Computed values

[r²SCAN+rVV10 shifted to the HSE06 gap] C15H14O5 (space group P21): principal refractive index at 589 nm (32° from a) = 1.65, index of refraction at 589 nm for light polarized 43° from the c-axis = 1.72, refractive index for 589 nm light polarised parallel to the b-axis = 1.78